DFT results

LiCuAl [P3m1] by r²SCAN → unit cell volume (3 atoms) 39.06 Å³
Au₂LiPS₄ [I222, orthorhombic] by r2SCAN+D4 → unit cell volume 381.4 Å³, number of atoms in the cell 16, volume per atom 23.84 Å³